Simulation summary

crystal & system & theory & work function [eV] \\
\hline
Mg$_{3}$Sr$_{4}$ & (110) thin film, thickness ~9 Å, Zn replacing the outermost Mg atoms & DFT (LDA) & 1.4 \\